Calculated properties

Crystal & Symmetry & Case & Theory & Result \\
\hline
BaS8 & C2 & - & DFT (r2SCAN) & compression modulus 14 GPa \\
AgCuLi3NaSb2 & Pmm2 & (100) facet & r²SCAN+rVV10 & E_surf 0.60 J/m² \\
ZnAuHf4N2 & P-6m2 & - & DFT (r2SCAN) & EFG tensor eigenvalue Vzz for Zn -11.8 ×10²¹ V/m²; Zn-site field-gradient asymmetry parameter 0.00; Zn quadrupolar coupling magnitude 34.9 MHz; highest zero-field quadrupole resonance frequency of the Zn nuclei 10.5 MHz; EFG tensor eigenvalue Vzz for N -0.48 ×10²¹ V/m²; N-site field-gradient asymmetry parameter 0.00 \\
Ba3Ti3O12B2 & P-62m & - & DFT (r2SCAN) & mean optical dielectric constant 4.59 \\
VCaB4 & P6/mmm & - & SevenNet-0 (machine-learned potential) & volume 9.8 Å^3/atom \\
strontium orthostannate (Sr2SnO4) & P42/ncm & strontium 3d core state, reference: strontium, in space group 225 & DFT (r2SCAN) & binding energy EB (E_VBM = 0) 131.24 eV; core-level shift (CLS) -2.96 eV; initial-state contribution to the binding energy shift -4.70 eV; core-hole screening contribution to the binding energy shift 1.74 eV \\
lithium borocarbide (LiBC) & P63/mmc & - & DFT-PBEsol & E_form -0.40 eV/atom \\
Au2InGa & P21/m & - & DFT (r2SCAN) & elastic constant C11 136 GPa; elastic constant C12 86.1 GPa; elastic constant C13 65.8 GPa; elastic constant C22 119 GPa; elastic constant C23 85.8 GPa; elastic constant C33 100 GPa \\
GaCuO3 & R3c & - & DFT (r2SCAN) & volume 9.5 Å^3/atom \\
Sn3Sr2 & Immm & - & DFT (r2SCAN) & L* (CIELAB colour) 76; redness (a*) -3; yellowness (b*) -3; chroma C* 4 \\
In3Ag9Sr2 & Cmcm & - & DFT (r2SCAN) & density of states at the Fermi energy 0.32 per eV per atom \\
Ga2PAs & Pmn21 & - & GFN1-xTB (tight binding) & volume 23.2 Å^3/atom \\